Task: estimate the r²SCAN+rVV10 and r²SCAN result for BiAuSrBa [F-43m].
Answer: position of the strongest Raman peak 93 cm⁻¹, percent of the area under the Raman spectrum due to the strongest band 53, scattering efficiency per unit path length and solid angle of the strongest Raman peak 3400 ×10⁻⁹ per cm per sr, total Raman scattering efficiency 6400 ×10⁻⁹ per cm per sr and orientationally averaged clamped-ion permittivity 18.98

Task: estimate the r²SCAN+SOC result for Ti3Te [Pm-3n] (+2% uniaxial strain along [001]).
Answer: average DOS within approximately ±0.2 eV of the Fermi level 1.424 states/eV per atom, E_strain 3.808 meV/atom and longitudinal stress in uniaxial tension (+) or compression (−) 3.264 GPa

Q: What does r²SCAN with HSE06 band edges give for the O self-interstitial in Mo4Y2O15 [P2_1/c] (in the growth that favours it most)?
A: The defect formation energy with EF halfway between the VBM and CBM is 2.17 eV.

Q: What does SevenNet-l3i5 (machine-learned potential) give for Cu2RhSc3Ge3 [Amm2]?
A: The V/N is 16.6 A^3/atom.

Q: What does r²SCAN+U shifted to the HSE06 gap give for U2Tm3O10 [C2/m] (remark: 4f levels left out)?
A: The calculated absorption onset relative to the band gap is 0.16 eV.

Task: estimate the hybrid DFT (HSE06) result for Sr3BaS4(110) surface [P4/mmm] (6.1 Å film).
Answer: surface IP 4.88 eV

Task: estimate the r²SCAN + SOC result for n-type carriers in GaInMgSe4 [I-4].
Answer: (S²σ/τ)_max at T = 300 K 1.8 ×10¹⁰ W/(m K² s), (S²σ/τ)_max at T = 600 K 5.0 ×10¹⁰ W/(m K² s) and (S²σ/τ)_max at T = 900 K 8.8 ×10¹⁰ W/(m K² s)

Q: What does DFT (r2SCAN) give for vysotskite (palladium monosulfide)?
A: The dω/dP of the highest-frequency phonon is 5.0 cm-1/GPa, the −∂ln ν/∂ln V for the topmost phonon mode is 1.59, the lowest mode Grüneisen constant from 50 cm-1 upwards is 0.2 and the B0 is 124 GPa.

Task: estimate the r²SCAN+U result for CoCs3O4 [Pnma].
Answer: valence band edge splitting ΔEv between spin channels 0.19 eV and CBM offset between the two spin channels 0.44 eV

Q: What does DFT (r2SCAN) give for the (110) surface of LuNi2B2C [I4/mmm] (no spin)?
A: The surface energy is 2.05 J/m^2.

Q: What does r²SCAN with HSE06 band edges give for N on the Al site in AlGa3N4 [P-43m] (in the growth that favours it most)?
A: The ΔEf(q = +2) with the Fermi energy at the VBM is 6.11 eV, the ΔEf(q = +1) with the Fermi energy at the VBM is 7.07 eV, the ΔEf(q = 0) with the Fermi energy at the VBM is 9.36 eV, the ΔEf(q = -1) with the Fermi energy at the VBM is 11.80 eV and the ΔEf(q = -2) with the Fermi energy at the VBM is 15.90 eV.

Q: What does r²SCAN+rVV10 give for AlGaPbSe4 [P4/nbm]?
A: The formation energy from the elements is -0.81 eV atom⁻¹.